CoAuO2 (space group No. 194); derived from the RPA on the volume (on r²SCAN's orbitals); mass density ρ within the random phase approximation (RPA) 10.79 g/cm3